First-principles data

* Ti2SiC (P63/mmc): r2SCAN with the coupling to phonons Sommerfeld coefficient γ in r2SCAN 4.97 mJ/(mol K²)
* ZrTaSi (Pnma): r2SCAN with the coupling to phonons Sommerfeld coefficient γ in r2SCAN 5.09 mJ/(mol K²)